Simulation summary

## YScSi2O7 (P2/c)
r2SCAN results
cell volume V: 269.9 Å³
number of formula units Z: 2

## orthorhombic Cs2CdGe3S8 (P212121, #19)
r2SCAN results
cell volume V: 1679 Å³
number of atoms in the cell: 56
volume per atom: 29.99 Å³

## Cs2Ca2PAs (P4mm)
r2SCAN results
cell volume V: 216.8 Å³
number of formula units Z: 1

## tetragonal Ge2N2S (I4/mmm, #139)
r2SCAN results
cell volume V: 156.2 Å³
number of formula units Z: 2

## InAl5Sb5As (Pm)
LDA results
cell volume V: 337.9 Å³
number of formula units Z: 1

## orthorhombic CuGeSe2Br (Pmn21, #31)
r²SCAN+D4 results
cell volume V: 248.2 Å³
number of atoms in the cell: 10
volume per atom: 24.82 Å³

## tetragonal WGeSi (I4mm, #107)
PET-OMat-S (machine-learned potential) results
cell volume V (6 atoms): 87.20 Å³
volume per atom: 14.53 Å³

## tetragonal Sc5Ag4Sn (P4/mmm, #123)
r2SCAN results
cell volume V (10 atoms): 204.7 Å³
volume per atom: 20.47 Å³